Computed values

film of NiAl(110) (Pm3̄m) on Sr₂Sn(001) (Pnma) by r2SCAN+rVV10 → shortest distance across 2.68 Å, interface dipole 2.27 eV
trigonal GaSiPS (space group P3m1) by r2SCAN and r2SCAN+rVV10 → highest polar longitudinal frequency 495 cm-1
tetragonal AlGa₂P₂As (space group I4̄m2) by r2SCAN-L → computed band gap 1.65 eV
orthorhombic perovskite ScLaO₃, V_O defect, direct coordinates 0.47 0.25 0.6, Wyckoff symbol 4c by r2SCAN with HSE06 band edges (remark: further charges may be stable) → emission width at 300 K (hole capture at charge +1) 0.57 eV
TaO (space group R-3m), at 4 GPa by DFT (LDA) → lowest optical phonon at the zone centre (negative if imaginary) 210.4 cm⁻¹
Mg2V2O7 (space group P-1), Mo on V's site, site 2i at 0.46 0.15 0.36 by DD-RSH-CAM (remark: further charges may be stable) → zero phonon line (electron capture at charge +1) 3.65 eV, relaxation energy (electron capture at charge +1) 1.33 eV, mean phonon energy (electron capture at charge +1) 96 meV, lower bound on the Huang Rhys factor (electron capture at charge +1) 13.8, classical barrier to nonradiative capture (electron capture at charge +1) 1.01 eV, emission peak if radiative (electron capture at charge +1) 2.32 eV
orthorhombic Pt₄Rh₉Ti₁₁ (space group Cmmm) by DFT-r2SCAN → states at Fermi level with spin-orbit coupling 0.51 per eV per atom, cohesive energy with spin-orbit coupling 5.80 eV/atom
triclinic In₂SiSe₃ (space group P1̄) by r2SCAN+rVV10 shifted to the HSE06 gap → computed onset above band gap 0.31 eV, onset of direct absorption at 10 per μm 1.78 eV, direct absorption at 589 nm 19 per μm, efficiency of an ideal solar cell 0.5 μm thick by direct absorption 23.2 %
trigonal Cs₃BrCl₂ (space group P3̄m1) by r2SCAN+rVV10 → energy above hull 41 meV/atom, cohesive energy 3.28 eV/atom, density 3.52 g/cm³
Sn-Ge-O glass (cation ratio Sn:Ge = 70:30) by r2SCAN+rVV10 (remark: a learned potential made the glass) → harmonic heat capacity (100 K) 0.167 J/(g K), harmonic heat capacity (150 K) 0.249 J/(g K), harmonic heat capacity (200 K) 0.315 J/(g K), harmonic heat capacity (250 K) 0.365 J/(g K), harmonic heat capacity (300 K) 0.402 J/(g K), harmonic heat capacity (400 K) 0.452 J/(g K)
orthorhombic Sn₂Mn₂LaN (space group Cmmm) by DFT-r2SCAN (remark: doubtful: it includes the strain energy of another functional's geometry) → formation energy -0.42 eV/atom
TiIr3 on AlN(10-10) by DFT-r2SCAN → interface energy 2.38 J/m²
triclinic FeK₄O₄ (space group P1̄) by r2SCAN+U → net magnetic moment 0.00 μB/atom
Ba2FeNbO6 (space group P4/mmm), started as P4/mmm by LAK → net magnetic moment 0.49 μB/atom
orthorhombic NbScB₄ (space group Immm), spin-orbit: if heavy by DFT-r2SCAN → resistivity at 300 K of a square wire 8 nm wide in r2SCAN, with any correction for spin-orbit coupling 30.1 μΩ cm
monoclinic Ni₃Tl₂F₈ (space group C2/m) by r2SCAN+U → electron mass (along b) 0.88 m_e, electron mass (at 9° from the normal to the ab plane) 1.1 m_e, electron mass (at 9° from a) 4.1 m_e
Pb2Te3 (space group C2/c), electrons by HSE06 + SOC → Seebeck coefficient at 900 K (doping 1e+18 per cm³) -36 μV/K, Seebeck coefficient at 900 K (doping 1e+19 per cm³) -177 μV/K, Seebeck coefficient at 900 K (doping 1e+20 per cm³) -219 μV/K, Seebeck coefficient at 900 K (doping 1e+21 per cm³) -85 μV/K
VOCl, freestanding sheet, +4.8% in-plane biaxial strain by DFT-HSE06 → computed band gap 2.57 eV
tetragonal ZnRh₂Ta (space group P4/mmm) by DFT-PBEsol → bulk modulus 216 GPa
monoclinic YP₇ (space group P2₁/c) by r2SCAN + SOC (remark: The undoped crystal's own electrons and holes change the coefficient by 10 μV/K or more up to 10¹⁸ per cm³ at 600 K and up to 10¹⁹ at 900 K, and the second set's often at heavier doping and lower temperature too. Those values, of which some even have their sign reversed, hang on the gap, and on giving electrons and holes the same relaxation time. r2SCAN usually makes a gap too narrow. HSE06 gives these bands a gap of 1.14 eV) → undoped conductivity over relaxation time (best conducting, 600 K) 0.013 ×10¹⁸ per Ω m s, undoped conductivity over relaxation time (best conducting, 900 K) 0.24 ×10¹⁸ per Ω m s, undoped conductivity over relaxation time (second, 600 K) 0.0067 ×10¹⁸ per Ω m s, undoped conductivity over relaxation time (second, 900 K) 0.12 ×10¹⁸ per Ω m s, undoped conductivity over relaxation time (third, 600 K) 0.0024 ×10¹⁸ per Ω m s, undoped conductivity over relaxation time (third, 900 K) 0.056 ×10¹⁸ per Ω m s
cubic Al₄Be₁₆Rh₃Ru (space group P4̄3m) by DFT-r2SCAN → density 4.85 g/cm³, energy above competing phases -10 meV/atom, cohesive energy 4.63 eV/atom, states at Fermi level 0.14 per eV per atom
Cd2(SeO4)(OH)2 (space group C2/c) by DFT-r2SCAN → field gradient Vzz (Cd) -10.9 ×10²¹ V/m², field gradient's asymmetry (Cd) 0.45, field gradient Vzz (H) 3.92 ×10²¹ V/m², field gradient's asymmetry (H) 0.03, quadrupole coupling size (H) 0.271 MHz, highest NQR line (H) 0.205 MHz
orthorhombic Pd₅Co₃Ti (space group Imm2) by PBEsol+DMFT → largest lasting moment of a d shell in the paramagnet 1.822 μB, largest instantaneous moment of a d shell 1.949 μB
tetragonal Cd₂GeTe₄ (space group I4̄) by r2SCAN+rVV10 → electron mass (in the ab plane) 0.17 m_e, electron mass (along c) 0.20 m_e